First-principles data

CaTlI3 (P21/m, no. 11) by r²SCAN+rVV10 -> avg. distance from Ca to its 6 NNs 3.132 Å